compound  symmetry  functional  result
FeHf2P2  P-3m1  r2SCAN+rVV10  mass per unit volume 10.18 g/cc; cohesive energy 6.16 eV/atom; DOS at EF 0.24 per eV per atom
L12 In3Th  -  PBEsol  Allen–Dynes logarithmic average frequency 10.4 meV; electron–phonon coupling constant times mean square phonon energy 42 meV²